Formula & Symmetry & Theory & Mean ρ_0 × λ over crystal directions [10⁻¹⁶ Ω m²] & Resistivity–mean free path product in the basal plane [10⁻¹⁶ Ω m²] & ρλ figure of merit for c-axis transport [10⁻¹⁶ Ω m²] & Polycrystalline Poisson's ratio ν (Hill average) & Longitudinal sound speed in the polycrystalline material [km/s] & Shear sound speed (polycrystalline) [km/s] \\
\hline
HfMoSi & P3m1 & GGA-PBEsol & 13.60 & 10.99 & 25.96 & 0.370 & 4.720 & 2.147 \\